DFT results

formula & symmetry & functional & result \\
\hline
Sr$_{2}$MgNpO$_{6}$ & P2$_{1}$/c, monoclinic & r2SCAN+U & Np spin moment magnitude (with SOC) 0.96 μB \\
RhPd$_{6}$Pt$_{5}$ & Immm, orthorhombic & DFT (r2SCAN) & Rh spin moment magnitude (with SOC) 1.03 μB; Pd spin moment magnitude (with SOC) 0.27 μB; Pt spin moment magnitude (with SOC) 0.25 μB; net spin moment with SOC 3.77 μB per formula unit \\
CdFeTeO$_{6}$ & P4$_{2}$nm, tetragonal & r2SCAN+U & Fe spin moment magnitude (with SOC) 3.91 μB \\
Na$_{2}$HgZnF$_{8}$ & P$\bar{1}$, triclinic & DFT (r2SCAN) & Hg spin moment magnitude (with SOC) 0.32 μB; Zn spin moment magnitude (with SOC) 0.30 μB; F spin moment magnitude (with SOC) 0.16 μB \\
U2W2C3 & C2/m & DFT (r2SCAN) & U spin moment magnitude (with SOC) 1.23 μB \\
Hf$_{6}$MoFe$_{5}$ & Cmmm, orthorhombic & DFT (r2SCAN) & Hf spin moment magnitude (with SOC) 0.15 μB; Mo spin moment magnitude (with SOC) 0.19 μB; net spin moment with SOC 1.87 μB per formula unit \\
CoRhPt$_{2}$ & Cmmm, orthorhombic & DFT (r2SCAN) & Co spin moment magnitude (with SOC) 2.23 μB; Rh spin moment magnitude (with SOC) 0.38 μB; Pt spin moment magnitude (with SOC) 0.28 μB; net spin moment with SOC 3.03 μB per formula unit \\
Rh$_{2}$Pt$_{6}$Zn & C2/m, monoclinic & DFT (r2SCAN) & Rh spin moment magnitude (with SOC) 0.59 μB; Pt spin moment magnitude (with SOC) 0.17 μB; net spin moment with SOC 2.12 μB per formula unit \\
Am$_{5}$Tc$_{2}$O$_{12}$ & C2/m, monoclinic & DFT (r2SCAN) & Am spin moment magnitude (with SOC) 5.11 μB; Tc spin moment magnitude (with SOC) 1.16 μB; net spin moment with SOC 28.18 μB per formula unit \\
WCr$_{4}$ & I4/m, tetragonal & DFT (r2SCAN) & W spin moment magnitude (with SOC) 0.80 μB; Cr spin moment magnitude (with SOC) 2.15 μB \\
Ra$_{2}$AmWO$_{6}$ & Fm$\bar{3}$m, cubic & r2SCAN+U & Am spin moment magnitude (with SOC) 5.41 μB; W spin moment magnitude (with SOC) 0.37 μB; net spin moment with SOC 6.80 μB per formula unit \\
Fe$_{3}$IrPd$_{12}$ & P4/mmm, tetragonal & DFT (r2SCAN) & Fe spin moment magnitude (with SOC) 3.58 μB; Ir spin moment magnitude (with SOC) 0.79 μB; Pd spin moment magnitude (with SOC) 0.35 μB; net spin moment with SOC 15.17 μB per formula unit \\
RbPuMo$_{2}$O$_{8}$ & P$\bar{3}$m1, trigonal & r2SCAN+U & Pu spin moment magnitude (with SOC) 4.21 μB; net spin moment with SOC 4.86 μB per formula unit \\
RbHgPd$_{2}$F$_{8}$ & P$\bar{1}$, triclinic & DFT (r2SCAN) & Pd spin moment magnitude (with SOC) 0.29 μB; net spin moment with SOC 0.96 μB per formula unit \\
Rb3PuO4 & P2/c & r2SCAN+U & Pu spin moment magnitude (with SOC) 2.59 μB; net spin moment with SOC 2.84 μB per formula unit \\
L10 VIr & P4/mmm, tetragonal & DFT (r2SCAN) & V spin moment magnitude (with SOC) 0.67 μB \\
FeRuIrAl & F$\bar{4}$3m, cubic & DFT (r2SCAN) & Fe spin moment magnitude (with SOC) 3.30 μB; Ru spin moment magnitude (with SOC) 0.53 μB; Ir spin moment magnitude (with SOC) 0.37 μB; net spin moment with SOC 4.11 μB per formula unit \\
MnNpO$_{4}$ & Cmmm, orthorhombic & r2SCAN+U & Mn spin moment magnitude (with SOC) 4.01 μB; Np spin moment magnitude (with SOC) 1.15 μB; net spin moment with SOC 5.92 μB per formula unit \\
PtAuF$_{6}$ & C2/c, monoclinic & DFT (r2SCAN) & Au spin moment magnitude (with SOC) 0.52 μB; net spin moment with SOC 0.93 μB per formula unit \\
K2UTe3O12 & R-3m & DFT (r2SCAN) & U spin moment magnitude (with SOC) 0.87 μB \\
Fr$_{2}$NpS$_{4}$ & I4/mmm, tetragonal & r2SCAN+rVV10 & Np spin moment magnitude (with SOC) 1.42 μB \\
Ti$_{10}$FeSb$_{5}$ & I422, tetragonal & DFT (r2SCAN) & Fe spin moment magnitude (with SOC) 2.51 μB \\
NiSb$_{2}$F$_{8}$ & C2/c, monoclinic & r2SCAN+U & Ni spin moment magnitude (with SOC) 1.75 μB \\
Ba$_{2}$ScNpO$_{6}$ & C2/m, monoclinic & DFT (r2SCAN) & Np spin moment magnitude (with SOC) 1.67 μB; net spin moment with SOC 1.88 μB per formula unit \\